Ti3Sn (space group Pm-3m, cubic) by PET-OMat-S (machine-learned potential) => conventional cell volume (Z = 1) 71.92 Å³
Ca3V2O8 (space group C2/m, monoclinic) by PET-OMat-S+D3(BJ) (machine-learned potential) => conventional cell volume 342.6 Å³, number of atoms in the cell 26
V5AlC2 (space group Immm, orthorhombic) by r2SCAN => conventional cell volume (Z = 2) 182.9 Å³, volume per atom 11.43 Å³
Ba2PdAu2 (space group C2/m, monoclinic) by r2SCAN => conventional cell volume (20 atoms) 599.4 Å³, volume per atom 29.97 Å³
stannite Cu2ZnSiSe4 by PBEsol => conventional cell volume 331.7 Å³, number of formula units Z 2
GeO2 (space group P41212, tetragonal) by WC => conventional cell volume 167.1 Å³, number of formula units Z 4
Sc2O3 (space group R-3c, rhombohedral) by PET-OMAD-S (machine-learned potential) => conventional cell volume (hexagonal axes, 30 atoms) 345.3 Å³
cubic Na3SbSe4 (space group I-43m) by PBEsol => conventional cell volume 404.9 Å³, number of atoms in the cell 16
Cu3Ga (space group P63/mmc, hexagonal) by r2SCAN+rVV10 => conventional cell volume 95.92 Å³, number of atoms in the cell 8
Cu4Hg2PbGeS6Se2 (space group Cm, monoclinic) by PBEsol => conventional cell volume 683.7 Å³, number of atoms in the cell 32
vacancy-ordered double perovskite Rb2SnCl6 (space group Fm-3m) by SCAN => conventional cell volume (Z = 4) 1035 Å³
RuZnB (space group Fddd, orthorhombic) by r2SCAN+rVV10 => conventional cell volume (Z = 16) 581.8 Å³
BaPO3F (space group Pnma, orthorhombic) by r2SCAN+rVV10 => conventional cell volume (Z = 4) 354.5 Å³
CaPbF6 (space group R-3, rhombohedral) by PBEsol => conventional cell volume (hexagonal axes) 302.8 Å³, number of atoms in the cell 24
Ba4Li8SnBiAs6 (space group I-42m, tetragonal) by PET-OMat-S (machine-learned potential) => conventional cell volume (Z = 2) 934.8 Å³
C8H5ClN2O (space group P21/c) by r2SCAN+rVV10 => conventional cell volume 697.7 Å³, number of formula units Z 4